Calculated properties

Formula  Symmetry  Functional  Result
In3GaN4  Pm  r2SCAN+D4  conventional cell volume 115.2 Å³; number of formula units Z 1; volume per atom 14.39 Å³
BaCu3FGd12O23  P1  HSE06  conventional cell volume 565.2 Å³; number of atoms in the cell 40; volume per atom 14.13 Å³
Cd4HgS5  R3m  MACE-MPA-0 (machine-learned potential)  conventional cell volume (hexagonal axes) 794.4 Å³; number of formula units Z 3
LuPo2Rb  R-3m  r2SCAN  conventional cell volume (hexagonal axes) 467.4 Å³; number of atoms in the cell 12
O11P2Si2Zn2  P1  r2SCAN  conventional cell volume (17 atoms) 217.3 Å³; volume per atom 12.78 Å³
NiPdPt5Si2  I-4m2  PBEsol  conventional cell volume 280.0 Å³; number of atoms in the cell 18
δ-Cl2Zn  -  r2SCAN+D4  conventional cell volume 296.9 Å³; number of atoms in the cell 12
AlNi2Pd  P4/mmm  HSE06  conventional cell volume (Z = 1) 50.88 Å³
Cs2SrBi3  P63/mmc  PBE  conventional cell volume (12 atoms) 501.0 Å³
BInP2  P-4m2  r2SCAN  conventional cell volume (4 atoms) 71.29 Å³; volume per atom 17.82 Å³
Cd3O2  Cc  r2SCAN  conventional cell volume 332.0 Å³; number of atoms in the cell 20
thiospinel Co2FeS4  -  r2SCAN  conventional cell volume (56 atoms) 863.5 Å³
C2GeSi8Sn  Cm  PET-OMAD-S (machine-learned potential)  conventional cell volume (24 atoms) 422.5 Å³
antiperovskite Mn4N  Pm-3m  LDA  conventional cell volume (Z = 1) 48.33 Å³
AgPb4S4Se4  R3m  PBE  conventional cell volume (hexagonal axes) 1133 Å³; number of atoms in the cell 39
Al2Ca2S5  Ima2  r2SCAN  conventional cell volume 761.2 Å³; number of atoms in the cell 36; volume per atom 21.14 Å³